We ran DFT (PBEsol) on rhombohedral Mg3CdSTe3 (R3m) and found that its frequency of the lowest Γ-point optical mode (negative values denote imaginary frequencies) is 45.33 cm^-1, its average ε∞ is 5.997, its n_avg (long-wavelength limit, mean over directions) is 2.449 and its birefringence (ne − no) is -0.051.